DFT results

Within r2SCAN with HSE06 band edges, P-site C in CdAsP (#24) (in the growth environment that most promotes this defect) is found to have a formation energy in the +3 charge state with the Fermi level at the valence band maximum of 3.79 eV, a formation energy in the +2 charge state with the Fermi level at the valence band maximum of 3.21 eV, a formation energy in the +1 charge state with the Fermi level at the valence band maximum of 2.85 eV and a formation energy in the -1 charge state with the Fermi level at the valence band maximum of 3.60 eV. Within hybrid DFT (HSE06), Rb$_3$TlTh$_2$S$_6$ (#12) is found to have a calculated direct gap E$_g$^dir of 2.52 eV, a calculated band-gap energy (incl. SOC) of 2.23 eV and a calculated direct band gap with SOC of 2.51 eV. NaBaPtH$_3$ (#194) was studied in DFT (r2SCAN), where its nearest-neighbour bond length d(Pt–H) equals 1.70 Å, its nearest-neighbour bond length d(Na–H) equals 2.37 Å and its nearest-neighbour bond length d(Ba–H) equals 3.03 Å. MgTiIrGa (#216) was studied in DFT (r2SCAN), where its DOS at E$_F$ equals 0.32 per eV per atom. The (1 1 2) face of Ti$_2$Pt$_2$GaBi (#122) (top layer half a layer of Ti, then Ti and Pt and, on the other side, top layer half a layer of Ti, then GaBi) was studied in DFT (r2SCAN), where its average surface formation energy equals 1.59 J/m2 and its directionally averaged mean tensile surface stress f equals 0.0 N/m. Within DFT (PBEsol), YMnCuAs2 (I-4m2) (remark: not the ground state) is found to have a heat of formation of -0.57 eV/atom. FeSi4P4 (P1) was studied in hybrid DFT (HSE06), where its high-frequency dielectric constant equals 13.0, its RI equals 3.61, its birefringence magnitude equals 0.159, its normal-incidence reflectance below the band gap equals 0.320 and its electronic polarisability equals 27.4 Å³ per formula unit. Within DFT (r2SCAN), Ti$_3$BC$_3$ (#123) (using the Sc$_3$BC$_3$ cell parameters) is found to have a DOS near E$_F$ (about ±0.2 eV) of 0.337 states/eV per atom. Within DFT (r2SCAN), huntite-type gadolinium gallium borate is found to have a nearest-neighbour bond length d(B–O) of 1.37 Å, a nearest-neighbour bond length d(Ga–O) of 1.93 Å and a nearest-neighbour bond length d(Gd–O) of 2.35 Å. VMn$_2$CoIr$_2$Ga$_2$ (#115) was studied in r2SCAN + spin-orbit coupling, where its Ga orbital magnetic moment (spin quantization axis along c) equals 0.003 μB and its V orbital magnetic moment (spin quantization axis along [110]) equals 0.017 μB. Fe$_2$AgAl$_3$ (#123) was studied in DFT (PBEsol), where its net magnetization equals 0.13 μB/atom. AlSi$_{10}$C$_{12}$P (#143) was studied in the study of doping limits (r2SCAN, against HSE06's band edges), where its E$_{pin}$(p-type) − E$_{VBM}$ equals 1.22 eV, its CBM energy minus n-type Fermi-level pinning energy equals 0.89 eV and its min(n-type doping limit below CBM, p-type doping limit above VBM) equals 0.89 eV. Sn$_4$Sb$_2$P (#166) was studied in r2SCAN+rVV10, where its ρλ along the worst axis equals 32.3 ×10⁻¹⁶ Ω m². The (2 1 0) face of La$_2$IrO$_5$ (#87) (top layer LaO, then IrO$_3$) was studied in DFT (r2SCAN), where its average surface stress (f$_{xx}$ + f$_{yy}$)/2 (positive in tension) equals 0.6 N/m. The (100) surface of NaCaClBr2 (Cmcm) (8.2 Å film) was studied in DFT (PBEsol), where its E$_{vac}$ − E$_{VBM}$ equals 6.22 eV. a cubic PbTiO$_3$ (100)/tetragonal MgF$_2$ (110) junction was studied in r2SCAN+rVV10, where its interfacial work of separation equals 0.808 J/m2, its minimum atom–atom distance between film and substrate equals 2.00 Å and its interfacial dipole shift equals -0.868 eV. Within hybrid DFT (HSE06), InSe2O5F (C2221) is found to have a calculated E$_{gap}$ of 4.79 eV. AgVF7 (Imma) (double counting: following, bands: pbesol, kelvin: 600) was studied in PBEsol+DMFT at 600 K, where its magnetic-ion PDOS normalized to the total DOS at the poorer DMFT gap edge (0 when the gap is absent or determined by a wide band) equals 3 %. Ni$_4$Au$_2$Ge$_7$ (#12) was studied in DFT (r2SCAN), where its Ni 3d partial density of states at the Fermi level per eV per Ni atom equals 0.33, its Au 5d partial density of states at the Fermi level per eV per Au atom equals 0.084, its Ge 4s partial density of states at the Fermi level per eV per Ge atom equals 0.064 and its Ge 4p partial density of states at the Fermi level per eV per Ge atom equals 0.21. CuS2F (C2221) was studied in HSE06 + spin-orbit coupling, where its S (undoped, τ ∝ 1/DOS, 300 K) equals 4 uV/K, its S (undoped, τ ∝ 1/DOS, 600 K) equals 7 uV/K and its S (undoped, τ ∝ 1/DOS, 900 K) equals 7 uV/K. spinel cadmium selenochromite was studied in optB86b-vdW, where its isotropic shear modulus equals 23.9 GPa, its isotropic Young's modulus equals 64.5 GPa, its isotropic transverse contraction ratio equals 0.349, its elastic tensor component C$_{11}$ equals 91.4 GPa, its elastic tensor component C$_{12}$ equals 61.3 GPa and its elastic tensor component C$_{13}$ equals 61.3 GPa. a cubic ScSb (100)/MAX-phase Ti$_2$GaN (10$\bar{1}$1) junction was studied in r2SCAN+rVV10, where its interfacial work of separation equals 1.66 J/m2, its minimum atom–atom distance between film and substrate equals 2.62 Å and its interfacial contact potential equals 0.33 eV. Within hybrid DFT (HSE06), BaYCuTe$_2$Se (#63) is found to have a high-frequency dielectric constant of 7.39, a RI of 2.72, a birefringence magnitude of 0.104, a normal-incidence reflectance below the band gap of 0.213 and an electronic polarisability of 28.0 Å³ per formula unit. Within DFT (r2SCAN), SrCu$_2$Si (#59) is found to have a rigidity modulus of 32.6 GPa, an elastic modulus of 83.9 GPa, a Poisson ratio (ν) of 0.29, a ρ$_{calc}$ of 5.18 g/cm^3, a hydrostatic bulk modulus of 64.2 GPa and an A^U of 0.75.